Computed values

ZnWO4 (P2/c), Sm on Zn's site by r²SCAN with HSE06 band edges (remark: further charges may be stable) => zero phonon line (hole capture at charge 0) 3.92 eV, relaxation energy (hole capture at charge 0) 0.69 eV, mean phonon energy (hole capture at charge 0) 81 meV, lower bound on the Huang Rhys factor (hole capture at charge 0) 8.5, classical barrier to nonradiative capture (hole capture at charge 0) 3.78 eV, emission peak if radiative (hole capture at charge 0) 3.23 eV
ZnInGa (C2/m) by r2SCAN => plasma frequency 7.62 eV, rms Fermi velocity 11.7 ×10⁵ m/s, resistivity times mean free path 10.6 ×10⁻¹⁶ Ω m², lowest plasma frequency 6.50 eV, highest plasma frequency 8.37 eV, resistivity times mean free path along best axis 9.04 ×10⁻¹⁶ Ω m²
Zr6Mn2Pt (Immm) by r2SCAN => nearest neighbours (Mn–Mn) 2.53 Å, nearest neighbours (Zr–Mn) 2.59 Å, nearest neighbours (Zr–Pt) 2.82 Å
Mg2B24C (P-4n2), electron carriers by HSE06 with spin–orbit coupling => Seebeck coefficient at 600 K (doping 1e+18 per cm³) -553 μV/K, Seebeck coefficient at 600 K (doping 1e+19 per cm³) -357 μV/K, Seebeck coefficient at 600 K (doping 1e+20 per cm³) -179 μV/K, Seebeck coefficient at 600 K (doping 1e+21 per cm³) -71 μV/K
Ag3(AsF6)F2 (C222) by r²SCAN with spin–orbit coupling => valence spin splitting 12 meV, valence spin splitting coefficient α 0.12 eV Å, conduction spin splitting 0.00 meV
BaGaAsO (P63mc) by HSE06 with spin–orbit coupling => undoped conductivity over relaxation time (900 K) 0.00029 ×10¹⁸ per Ω m s
HfRh4Zn2Ge (P4/mmm) by r2SCAN => formation energy -0.75 eV/atom
Cs3Tl2NpBr9 (P-3m1) by r²SCAN+rVV10 => electron mass (in the ab plane) 12 m_e, electron mass (along c) 29 m_e